Computed values

zinc-blende HgSe in F-43m, temperature: 300
functional: scattering in proportion to the density of states in PBEsol with spin-orbit coupling
thermoelectric power of the undoped compound at 300 K, with relaxation time inversely proportional to the density of states: -105 μV/K

TbNbRu2 in Fm-3m, temperature: 300
functional: scattering in proportion to the density of states in r2SCAN with spin-orbit coupling
thermoelectric power of the undoped compound at 300 K, with relaxation time inversely proportional to the density of states: 3 μV/K